| crystal | symmetry | method | remark | result |
|---|---|---|---|---|
| Co2 Si3 Ta2 Ti1 | Cmcm, orthorhombic | DFT (PBE) | - | total spin moment per formula unit 0.00 μB |
| Cu1 Mn1 S2 | P6$_3$/mmc, hexagonal | TASK | another spin order may be lower | net moment per formula unit 3.99 μB |
| Ba1 Co1 O2 | P3$_1$21, trigonal | DFT (PBE) | other calculations of this phase find no net moment | total magnetic moment 3.00 μB per formula unit |
| Au1 Ga1 I4 | I$\bar{4}$, tetragonal | DFT (r2SCAN) | - | magnetic moment per formula unit 0.00 μB |
| Br3 Ti1 | R$\bar{3}$, rhombohedral | PBEsol+SOC | other calculations of this phase find no net moment | net moment 1.0 μB/formula unit |
| ThCr2Si2-type BaZn$_2$P$_2$ | - | DFT (r2SCAN) | - | total spin moment 0.00 μB per formula unit |
| Cu2 O10 Se2 Tl1 | C2/m, monoclinic | DFT-LDA | - | total magnetic moment 0.00 μB per formula unit |
| B2 Hg2 Pr1 Rh4 | P6/mmm, hexagonal | DFT (r2SCAN) | 4f moments left out | net magnetic moment per f.u. 0.00 μ_B |
| Br2 Ge1 | Fdd2, orthorhombic | r2SCAN+rVV10 | - | magnetic moment 0.00 μB per formula unit |
| Zr2MoO6 | P-1 | r2SCAN+U | the magnetic order is undecided | total spin moment 2.00 μB/formula unit |
| Al2 Fe7 | P$\bar{3}$m1, trigonal | HSE12s | - | net moment 21.31 μB/formula unit |
| P2 Se6 Sn1 | R3, rhombohedral | rev-vdW-DF2 | - | total magnetic moment 0.00 μB per formula unit |
| Cs1 Na1 O6 V2 | I4/m, tetragonal | DFT (r2SCAN) | - | net moment 0.00 μB/formula unit |
| TaIr4Cu5 | P4/mmm | DFT (PBE) | - | magnetic moment 0.00 μB per formula unit |
| F2 Ge2 S3 | Pnma, orthorhombic | r2SCAN+rVV10 | - | magnetic moment 0.00 μB/formula unit |
| Cd(NH3)I2 | R3m | optB86b-vdW | - | magnetic moment per formula unit 0.00 μB |